Hf2Sb3Te in Cm by a learned potential, harmonic, at constant volume, without any electrons' part, on a structure that the potential relaxed and DFT didn't → harmonic heat capacity at 298 K by a learned potential 144.6 J/(mol K)
nickel vanadium oxide (NiV2O5) in C2/c by PET-OMat, harmonic, at constant volume, on a structure that the potential relaxed and DFT didn't → harmonic heat capacity at 298 K by a learned potential 149.6 J/(mol K)
lanthanum scandium hafnium oxide (LaScHfO5) in Pnma by PET-MAD, harmonic, at constant volume, on a structure that the potential relaxed and DFT didn't → harmonic heat capacity at 298 K by a learned potential 157.6 J/(mol K)
Hf2GeN4 in I-42d by PET-MAD, harmonic, at constant volume, on a structure that the potential relaxed and DFT didn't → harmonic heat capacity at 298 K by a learned potential 125.3 J/(mol K)
Ba2TiSiP4 in Fddd by PET-MAD, harmonic, at constant volume, on a structure that the potential relaxed and DFT didn't → harmonic heat capacity at 298 K by a learned potential 178.4 J/(mol K)
strontium magnesium cadmium arsenide (Sr7Mg4Cd13As16) in P3m1, element: Mg by a learned potential, harmonic, at constant volume, without any electrons' part, on a structure that the potential relaxed and DFT didn't → harmonic heat capacity at 298 K by a learned potential 960 J/(mol K)
KAlBi intermetallic in C2/m by PET-MAD, harmonic, at constant volume, on a structure that the potential relaxed and DFT didn't → harmonic heat capacity at 298 K by a learned potential 71.4 J/(mol K)
Lu2B4O9 in P-1 by a learned potential, harmonic, at constant volume, without any electrons' part, on a structure that the potential relaxed and DFT didn't → harmonic heat capacity at 298 K by a learned potential 208 J/(mol K)
orthorhombic Bi2SiO5 in Cmc21 by a learned potential, harmonic, at constant volume, without any electrons' part, on a structure that the potential relaxed and DFT didn't → harmonic heat capacity at 298 K by a learned potential 149.6 J/(mol K)
KCu2Cl4F in P-1 by PET-OMat, harmonic, at constant volume, on a structure that the potential relaxed and DFT didn't → harmonic heat capacity at 298 K by a learned potential 186.4 J/(mol K)
lutetium aluminum oxide (Lu3AlO6) in R-3 by a learned potential, harmonic, at constant volume, without any electrons' part, on a structure that the potential relaxed and DFT didn't → harmonic heat capacity at 298 K by a learned potential 190 J/(mol K)
Ni5B3 in Cmcm by PET-MAD, harmonic, at constant volume, on a structure that the potential relaxed and DFT didn't → harmonic heat capacity at 298 K by a learned potential 159.2 J/(mol K)